1. Cr₂Ga₄O₉ [P3̄c1]: r2SCAN+U distance to the convex hull 23 meV/atom, theoretical density 6.02 g/cc
2. YCs₃Sb₂ [Ibam]: r2SCAN+rVV10 distance to the convex hull 20 meV/atom, cohesive energy Ec 2.88 eV per atom, theoretical density 4.10 g/cc, SOC-corrected formation energy -0.835 eV per atom
3. C₄H₁₂N₁₂Na₂O₆ [C2/m]: r2SCAN+rVV10 distance to the convex hull 233 meV/atom, cohesive energy Ec 4.25 eV per atom, theoretical density 1.83 g/cc
4. Cu₃Mo₂O₁₀H₂ [P1̄]: DFT-r2SCAN distance to the convex hull 0.0 meV/atom, cohesive energy Ec 4.74 eV per atom, theoretical density 4.36 g/cc; vs expt.: Cu3Mo2O10H2 (lindgrenite, P21/c): density = 4.26 g/cm³ (single crystal, measured specific gravity)
5. FeNi₂Na₃O₆ [C2/m]: r2SCAN+U distance to the convex hull 11 meV/atom, theoretical density 4.63 g/cc
6. VMg₃Cl₈ [R3̄m]: r2SCAN+U+rVV10 distance to the convex hull 0.0 meV/atom, theoretical density 2.56 g/cc
7. C6H12O [Pc]: r2SCAN+rVV10 distance to the convex hull 66 meV/atom, cohesive energy Ec 4.33 eV per atom, theoretical density 1.18 g/cc
8. Y2Hf2O5Se2 [I4/mmm]: DFT-r2SCAN distance to the convex hull 35 meV/atom, cohesive energy Ec 6.97 eV per atom, theoretical density 6.77 g/cc, SOC-corrected formation energy -3.313 eV per atom
9. UNaRb₂Br₆ [P2₁/c]: r2SCAN+U distance to the convex hull 15 meV/atom, theoretical density 4.15 g/cc
10. RbCN₅O₃ [P2₁/c]: DFT-r2SCAN distance to the convex hull 644 meV/atom, cohesive energy Ec 4.27 eV per atom, theoretical density 2.57 g/cc
11. Bi₆O₇Cl₃F [Pnma]: DFT-r2SCAN distance to the convex hull 0.0 meV/atom, cohesive energy Ec 3.76 eV per atom, theoretical density 8.18 g/cc, SOC-corrected formation energy -1.335 eV per atom; vs expt.: density = 8.27 g/cm³ (single crystal)
12. BaGdNiFeO5 [P4mm]: r2SCAN+U distance to the convex hull 33 meV/atom, theoretical density 6.97 g/cc
13. NbRb₃Po₂Se₂ [Fmm2]: r2SCAN+rVV10 distance to the convex hull 59 meV/atom, cohesive energy Ec 3.46 eV per atom, theoretical density 4.78 g/cc, SOC-corrected formation energy -0.973 eV per atom
14. RuNaKF₆ [P3̄1c]: DFT-r2SCAN distance to the convex hull 21 meV/atom, cohesive energy Ec 4.04 eV per atom, theoretical density 3.04 g/cc
15. UCu₂Li₂S₄ [C2/m]: DFT-r2SCAN distance to the convex hull 24 meV/atom, cohesive energy Ec 4.33 eV per atom, theoretical density 5.00 g/cc, SOC-corrected formation energy -1.192 eV per atom
16. SnFe₂Cl₈ [C2/m]: r2SCAN+U+rVV10 distance to the convex hull 145 meV/atom, theoretical density 2.78 g/cc, SOC-corrected formation energy -1.013 eV per atom
17. PmNa₃Cl₆ [R3]: r2SCAN+rVV10 (remark: 4f levels left out) distance to the convex hull 39 meV/atom, theoretical density 2.71 g/cc
18. Mg₂Ca₄Ba₅ [Pbam]: DFT-r2SCAN distance to the convex hull 38 meV/atom, cohesive energy Ec 1.99 eV per atom, theoretical density 2.70 g/cc
19. Ga₄CdSrO₈ [Imm2]: DFT-r2SCAN distance to the convex hull 36 meV/atom, cohesive energy Ec 4.76 eV per atom, theoretical density 5.43 g/cc
20. Mo₄Nd₂LiKO₁₆ [C2/c]: DFT-r2SCAN (remark: 4f levels left out) distance to the convex hull 0.0 meV/atom, theoretical density 4.85 g/cc
21. Cd₂CuRb₃Cl₉ [C2/m]: r2SCAN+U+rVV10 distance to the convex hull 28 meV/atom, theoretical density 3.65 g/cc
22. ScLuCs₂S₄ [P3̄m1]: r2SCAN+rVV10 distance to the convex hull 4 meV/atom, cohesive energy Ec 4.90 eV per atom, theoretical density 4.84 g/cc
23. SrGeO3 [P21/c]: DFT-r2SCAN distance to the convex hull 91 meV/atom, cohesive energy Ec 5.27 eV per atom, theoretical density 4.67 g/cc; vs expt.: SrGeO3 (triclinic, P-1): density = 4.47 g/cm³ (direct density measurement)
24. Ca₂PO₃N [Pnma]: DFT-r2SCAN distance to the convex hull 0.0 meV/atom, cohesive energy Ec 5.63 eV per atom, theoretical density 3.33 g/cc
25. Hf₂SrBa₂O₇ [I4/mmm]: DFT-r2SCAN distance to the convex hull 36 meV/atom, cohesive energy Ec 6.71 eV per atom, theoretical density 7.41 g/cc, SOC-corrected formation energy -3.503 eV per atom
26. AuTl₂Br₄ [P4/mmm]: r2SCAN+rVV10 distance to the convex hull 45 meV/atom, cohesive energy Ec 2.66 eV per atom, theoretical density 6.53 g/cc, SOC-corrected formation energy -0.544 eV per atom
27. Na2InAlF6 [R3]: DFT-r2SCAN distance to the convex hull 72 meV/atom, cohesive energy Ec 4.43 eV per atom, theoretical density 3.49 g/cc
28. CuBiBaTe₃ [P2₁/m]: r2SCAN+rVV10 distance to the convex hull 31 meV/atom, cohesive energy Ec 3.54 eV per atom, theoretical density 6.60 g/cc, SOC-corrected formation energy -0.763 eV per atom
29. CsRbSiSeS2 [C2/m]: r2SCAN+rVV10 distance to the convex hull 5 meV/atom, cohesive energy Ec 3.83 eV per atom, theoretical density 3.35 g/cc
30. KAgZrSe3 [Cmcm]: r2SCAN+rVV10 distance to the convex hull 39 meV/atom, cohesive energy Ec 4.26 eV per atom, theoretical density 5.27 g/cc
31. CsNa2BN2 [I4/mmm]: DFT-r2SCAN distance to the convex hull 0.0 meV/atom, cohesive energy Ec 3.74 eV per atom, theoretical density 3.63 g/cc
32. NaCuZr2F11 [P-1]: r2SCAN+U distance to the convex hull 11 meV/atom, theoretical density 3.78 g/cc